crystal & symmetry & theory & remark & result \\
\hline
In2Ga2N3As & P3m1 & PET-MAD-S 1.6 (machine-learned potential) & - & unit-cell volume 128.1 Å³; number of formula units Z 1 \\
rutile-type tantalum dioxide & - & r2SCAN & - & unit-cell volume (6 atoms) 70.26 Å³ \\
Sr2Ge3Al & P-6m2 & HISS & - & unit-cell volume 151.5 Å³; number of atoms in the cell 6; volume per atom 25.24 Å³ \\
Li(H2Se)(SeH) & C2/m & r²SCAN+rVV10 & - & unit-cell volume (Z = 4) 458.6 Å³ \\
VBiO5 & C2/c & PET-OMAD-S (machine-learned potential) & - & unit-cell volume (Z = 4) 441.3 Å³ \\
W2Ir & P42/mnm & r2SCAN & - & unit-cell volume (Z = 10) 461.7 Å³ \\
ZrO2 (zirconia) & P4_2/nmc & rigid-ion Morse (force field) & doubtful & unit-cell volume (6 atoms) 66.03 Å³; volume per atom 11.00 Å³ \\
KHfTe2 & R3m & MACE-MPA-0 (machine-learned potential) & - & unit-cell volume (hexagonal axes, Z = 3) 383.8 Å³ \\
Pd3CuO & Pm-3m & LDA & - & unit-cell volume 65.87 Å³; number of formula units Z 1 \\
CdZr2N2Cl4 & P6_3mc & r²SCAN+rVV10 & - & unit-cell volume (Z = 2) 350.6 Å³; volume per atom 19.48 Å³ \\
CaIrO3-type NaCoF3 & - & PBEsol & - & unit-cell volume (Z = 4) 223.3 Å³ \\
HfSi3O8 & C2 & PBE & - & unit-cell volume 439.7 Å³; number of atoms in the cell 24 \\
TiSiC2 & P63mc & PET-OMat-S (machine-learned potential) & - & unit-cell volume 95.42 Å³; number of formula units Z 2 \\
ZnGa2Te4 (zinc gallium telluride) & I-42m & PET-MAD-S 1.6 (machine-learned potential) & - & unit-cell volume 427.5 Å³; number of formula units Z 2 \\
Ba2ZnV2O8 & P2_1/c & r2SCAN & - & unit-cell volume (52 atoms) 799.8 Å³ \\
simple cubic antimony & - & PBE & - & unit-cell volume (1 atom) 30.03 Å³ \\
Ag3CdF6 & P2_1/c & r²SCAN+rVV10 & - & unit-cell volume 287.6 Å³; number of formula units Z 2 \\
TlAuTe2 & P2/m & r2SCAN & - & unit-cell volume (4 atoms) 134.6 Å³ \\
Ni3Sn2In2 & C2/m & PET-OMat-S (machine-learned potential) & - & unit-cell volume (14 atoms) 254.7 Å³ \\
Co4Ga & I4/m & MACE-MPA-0 (machine-learned potential) & - & unit-cell volume (10 atoms) 114.6 Å³ \\
Pb2ThO4 & I4/mmm & r²SCAN+U & - & unit-cell volume (Z = 2) 257.6 Å³; volume per atom 18.40 Å³ \\
Ag2CdSiSeS3 & Cm & r2SCAN & - & unit-cell volume 368.6 Å³; number of atoms in the cell 16 \\
Na2Li9MgGeV11O36 & P1 & r2SCAN & - & unit-cell volume (60 atoms) 756.6 Å³ \\
PbTaSeS & P3m1 & r2SCAN & - & unit-cell volume (Z = 1) 92.72 Å³ \\
Ca4P2IBr & P2/m & PBEsol+SOC & - & unit-cell volume 219.5 Å³; number of formula units Z 1 \\
AlN (aluminum nitride) & F-43m & PBE & - & unit-cell volume (8 atoms) 85.56 Å³ \\
NbMoRh2Al4 & P-4m2 & HSE12s & - & unit-cell volume 118.3 Å³; number of atoms in the cell 8; volume per atom 14.79 Å³ \\
LaTiN2 & Pmmn & r2SCAN & - & unit-cell volume (Z = 2) 111.9 Å³; volume per atom 13.99 Å³ \\
Hf2Ti5IrSi8 & Pm & PBEsol & - & unit-cell volume 238.2 Å³; number of formula units Z 1 \\
Hf2Zr2C & P4/mmm & SevenNet-0 (machine-learned potential) & - & unit-cell volume (Z = 1) 96.56 Å³; volume per atom 19.31 Å³ \\
Cs3H2F & Cmcm & r2SCAN & - & unit-cell volume (24 atoms) 724.4 Å³ \\
MoSi3C4 & P3m1 & PBEsol & - & unit-cell volume (8 atoms) 87.33 Å³ \\